Calculated properties

## La$_4$GeSbTe$_2$ (P2/m, No. 10)
r²SCAN, for the best-conducting or the mean polarisation results
energy ħω_pl of the lowest plasma resonance (highest-conductivity or mean polarisation): 0.84 eV